Simulation summary

We ran r2SCAN+rVV10 on Ga₂Mg₂Te₅ (No. 164) and found that its net moment is 0.00 μB/formula unit.

When N₂S₃Cl (No. 2) is calculated with r2SCAN+D4, the net moment is 0.00 μB/formula unit.

When ZnFe₆ (No. 166) is calculated with r2SCAN, the net moment is 15.43 μB/formula unit.

We ran PBEsol on RhYO₃ (No. 62) and found that its net moment is 0.00 μB/formula unit.

We ran r2SCAN on BeZnTe₂ (No. 115) and found that its net moment is 0.00 μB/formula unit.

When τ-AlMn (P4/mmm) is calculated with LDA (remark: other calculations of this phase find no net moment), the net moment is 2.10 μB/formula unit.

When NpCsO₄ (No. 63) is calculated with PBE, the net moment is 0.00 μB/formula unit.

When ZrScTe₄ (No. 10) is calculated with r2SCAN+D4, the net moment is 0.00 μB/formula unit.

We ran r2SCAN on GaWN3 (Pmn21) and found that its net moment is 0.00 μB/formula unit.

We ran r2SCAN on SnNa₃ (No. 225) and found that its net moment is 0.00 μB/formula unit.

When FeSc₆Ge₂ (No. 189) is calculated with r2SCAN, the net moment is 1.0 μB/formula unit.

We ran MS-B86bl on Fe₃V (No. 69) (remark: doubtful; another spin order may be lower) and found that its net moment is 5.73 μB/formula unit.

We ran r2SCAN on zinc-blende SnSi and found that its net moment is 0.00 μB/formula unit.

When Zn₂Rh (No. 141) is calculated with r2SCAN, the net moment is 0.00 μB/formula unit.

When Sc2Hf3Ti7N12 (P-3m1) is calculated with r2SCAN, the net moment is 0.00 μB/formula unit.

We ran r2SCAN on Al₂Ga₂Sr₃ (No. 71) and found that its net moment is 0.00 μB/formula unit.